DFT results

We ran PBEsol+DMFT on Pd3Ga2 in I4/mmm and found that its Sommerfeld coefficient is 3.540 mJ/(mol K²).
We ran PBEsol+DMFT on CoTa4Si in I422 (-1.6% uniaxial strain along [110]) and found that its Sommerfeld coefficient is 15.246 mJ/(mol K²).
When In2NiIr2Hf3Mg in Amm2 is calculated with PBEsol+DMFT, the Sommerfeld coefficient is 18.297 mJ/(mol K²).
When V2InO6 in C2/m is calculated with PBEsol+DMFT, the Sommerfeld coefficient is 20.187 mJ/(mol K²).
We ran PBEsol+DMFT on Co3AsO8 in R-3m (at 10 GPa) and found that its Sommerfeld coefficient is 93.05 mJ/(mol K²).
When Pt4Co in I4/mmm (-1.6% biaxial strain in the (001) plane) is calculated with PBEsol+DMFT, the Sommerfeld coefficient is 58.80 mJ/(mol K²).
When CaMgNi4 in F-43m is calculated with PBEsol+DMFT, the Sommerfeld coefficient is 29.310 mJ/(mol K²).
We ran PBEsol+DMFT on a Ni4Pt2Co(100) slab in C2/m (8.4 Å film) and found that its Sommerfeld coefficient is 195.23 mJ/(mol K²).
When antiperovskite MgCo3C is calculated with PBEsol+DMFT, the Sommerfeld coefficient is 21.385 mJ/(mol K²).
When AlNiCo in P3m1 is calculated with PBEsol+DMFT, the Sommerfeld coefficient is 28.005 mJ/(mol K²).
When NbHfN2 in P6_3/mmc is calculated with PBEsol+DMFT, the Sommerfeld coefficient is 5.044 mJ/(mol K²).
When RuW2Ti3 in P4/mmm is calculated with PBEsol+DMFT, the Sommerfeld coefficient is 17.100 mJ/(mol K²).
We ran PBEsol+DMFT on NiRu2W in P4/mmm and found that its Sommerfeld coefficient is 6.616 mJ/(mol K²).
We ran PBEsol+DMFT on Ni3Rh4Ge in I4/mmm and found that its Sommerfeld coefficient is 40.712 mJ/(mol K²).
When Ta2Ru in P-3m1 is calculated with PBEsol+DMFT, the Sommerfeld coefficient is 2.928 mJ/(mol K²).
When CoFeAl4 in P4/mmm is calculated with PBEsol+DMFT, the Sommerfeld coefficient is 10.194 mJ/(mol K²).
We ran PBEsol+DMFT on the (101) surface of SrFe2P2 in I4/mmm (10.7 Å film) and found that its Sommerfeld coefficient is 23.040 mJ/(mol K²).
When Al3Ti2 in P4/m is calculated with PBEsol+DMFT, the Sommerfeld coefficient is 9.645 mJ/(mol K²).
We ran PBEsol+DMFT on RuW4Ta5 in P4/mmm and found that its Sommerfeld coefficient is 11.54 mJ/(mol K²).
We ran PBEsol+DMFT on a ZnCoIr2(100) slab in I-4m2 (5.5 Å film) and found that its Sommerfeld coefficient is 38.112 mJ/(mol K²).
When VMnFeGa in F-43m (+3.6% uniaxial strain along [111]) is calculated with PBEsol+DMFT, the Sommerfeld coefficient is 18.932 mJ/(mol K²).
When RhLaMg2 in Cmcm is calculated with PBEsol+DMFT, the Sommerfeld coefficient is 5.512 mJ/(mol K²).
When a ZnNiBe6(11-20) slab in R-3m (3.7 Å film) is calculated with PBEsol+DMFT, the Sommerfeld coefficient is 9.400 mJ/(mol K²).
When Cu2Co5V in I4/mmm is calculated with PBEsol+DMFT, the Sommerfeld coefficient is 44.624 mJ/(mol K²).
We ran PBEsol+DMFT on W2Mo4Si3 in C2 and found that its Sommerfeld coefficient is 9.072 mJ/(mol K²).
When La2Fe4AsPN2 in Amm2 is calculated with PBEsol+DMFT, the Sommerfeld coefficient is 98.79 mJ/(mol K²).
We ran PBEsol+DMFT on PtRuSc2 in Fm-3m and found that its Sommerfeld coefficient is 2.624 mJ/(mol K²).
When manganese aluminium boride MAB phase (Mn2AlB2) is calculated with PBEsol+DMFT, the Sommerfeld coefficient is 17.380 mJ/(mol K²).
We ran PBEsol+DMFT on vanadium aluminium carbide MAX phase (V2AlC) (-0.8% biaxial strain in the (11-20) plane) and found that its Sommerfeld coefficient is 7.108 mJ/(mol K²). Experimentally, unstrained V2AlC (MAX phase, P63/mmc) has a Sommerfeld coefficient of 9.08 mJ/(mol K²) (low-temperature heat capacity).
When Cr2SrC2 in I4/mmm is calculated with PBEsol+DMFT, the Sommerfeld coefficient is 20.695 mJ/(mol K²).
When V2NiCoAs4 in P-3m1 is calculated with PBEsol+DMFT, the Sommerfeld coefficient is 15.192 mJ/(mol K²).
We ran PBEsol+DMFT on Pd7Sb in Fm-3m and found that its Sommerfeld coefficient is 19.296 mJ/(mol K²).